Computed values

Q: What does HSE06+BSE give for InCl₂Br [Cm]?
A: The binding energy of the lowest direct exciton is 1.118 eV, the energy of the lowest bright exciton is 3.390 eV and the refractive index at 589 nm with excitons is 2.004.

Q: What does G0W0+BSE give for LaYTaNbO₈ [C2] (remark: doubtful)?
A: The binding energy of the lowest direct exciton is 1.091 eV, the energy of the lowest bright exciton is 5.558 eV and the refractive index at 589 nm with excitons is 2.136.

Q: What does HSE06+BSE give for Zr₃GeO₈ [I4̄2m]?
A: The binding energy of the lowest direct exciton is 0.562 eV, the energy of the lowest bright exciton is 5.555 eV and the refractive index at 589 nm with excitons is 2.232.

Task: estimate the HSE06+BSE result for scheelite zirconium germanate.
Answer: binding energy of the lowest direct exciton 0.479 eV, energy of the lowest bright exciton 5.454 eV and refractive index at 589 nm with excitons 2.160

Q: What does HSE06+BSE give for LiNbO3-type magnesium titanate [R3c] (+1% biaxial strain in the (0001) plane)?
A: The binding energy of the lowest direct exciton is 0.890 eV, the energy of the lowest bright exciton is 4.506 eV and the refractive index at 589 nm with excitons is 2.275.
Experiment gives unstrained MgTiO3 (geikielite (hexagonal), R-3) a refractive index of 2.19 (mean index).

Task: estimate the HSE06+BSE result for orthorhombic tridymite (silica) [C222₁] (+1.8% shear strain between [001] and [100]).
Answer: binding energy of the lowest direct exciton 1.336 eV and refractive index at 589 nm with excitons 1.523
Measurements on unstrained SiO2 (quartz, P3121) find a refractive index of 1.553 (at 589.3 nm, 293 K). Measurements on unstrained SiO2 (α-quartz, P3121) find an exciton binding energy of 0.6 eV (single crystal, approximate, absorption edge minus first exciton peak).

Q: What does HSE06+BSE give for beta-beryllium oxide (+1% biaxial strain in the (100) plane)?
A: The binding energy of the lowest direct exciton is 0.719 eV, the energy of the lowest bright exciton is 8.394 eV, the onset of strong absorption (10 per μm) is 8.220 eV, the reflectance at 589 nm is 7.510 %, the refractive index at 589 nm is 1.755 and the refractive index at 193 nm is 1.959.
When unstrained BeO (hexagonal, P63mc) is measured, the refractive index is 1.719 (293 K). When unstrained BeO (wurtzite, P63mc) is measured, the exciton binding energy is 175 meV, or 0.175 eV.

Task: estimate the HSE06+BSE result for boron triiodide [P6₃/m].
Answer: binding energy of the lowest direct exciton 2.209 eV and energy of the lowest bright exciton 2.952 eV

Task: estimate the HSE06+BSE result for BaCF [C2/m] (+2.4% biaxial strain in the (001) plane).
Answer: binding energy of the lowest direct exciton 1.281 eV, energy of the lowest bright exciton 4.038 eV and refractive index at 589 nm with excitons 1.770

Q: What does G0W0+BSE give for HfZr₂TiO₈ [I4̄2m] (-1% biaxial strain in the (001) plane)?
A: The binding energy of the lowest direct exciton is 0.675 eV, the energy of the lowest bright exciton is 5.270 eV and the refractive index at 589 nm with excitons is 2.268.

Q: What does HSE06+BSE give for Na₂TlPO₄ [I4̄2m]?
A: The binding energy of the lowest direct exciton is 0.853 eV, the energy of the lowest bright exciton is 3.892 eV and the refractive index at 589 nm with excitons is 1.995.

Q: What does HSE06+BSE give for Rb2Ga2As2O [C2/m]?
A: The binding energy of the lowest direct exciton is 0.445 eV.

Q: What does HSE06+BSE give for NaLi₃TiS₄ [P4̄3m]?
A: The binding energy of the lowest direct exciton is 1.676 eV and the energy of the lowest bright exciton is 2.525 eV.

Task: estimate the HSE06+BSE result for BaGeAs₂O₈ [C2/m].
Answer: binding energy of the lowest direct exciton 0.754 eV, energy of the lowest bright exciton 4.290 eV, reflectance at 589 nm 9.318 % and refractive index at 589 nm 1.879

Q: What does G0W0+BSE give for δ-potassium hexafluoroaluminate (+1% biaxial strain in the (001) plane)?
A: The binding energy of the lowest direct exciton is 1.754 eV and the refractive index at 589 nm with excitons is 1.382.
As measured, unstrained K3AlF6 (I41/a) has a refractive index of 1.377 (at 589 nm).

Task: estimate the HSE06+BSE result for BaLaZnNbO₆ [P1] (remark: doubtful).
Answer: binding energy of the lowest direct exciton 0.534 eV, energy of the lowest bright exciton 4.364 eV and refractive index at 589 nm with excitons 2.273